## HgCd<sub>3</sub>Se<sub>2</sub>Te<sub>2</sub> in Amm2
PBEsol results
remark: without LO-TO splitting
highest-frequency Γ mode without LO–TO splitting: 169 cm^-1